Hf3Ir6Si5 (Pmmn) by r2SCAN -> plasma frequency 1.86 eV, rms Fermi velocity 2.93 ×10⁵ m/s, resistivity times mean free path 46.1 ×10⁻¹⁶ Ω m², lowest plasma frequency 1.39 eV, highest plasma frequency 2.33 eV, resistivity times mean free path along best axis 30.8 ×10⁻¹⁶ Ω m²
monolayer phosphorene on Au(110) by r²SCAN+rVV10 with HSE06 band edges (remark: this method failed a lab check: a barrier's change between two contacts, against spectra) -> electron barrier 0.447 eV, hole barrier 1.07 eV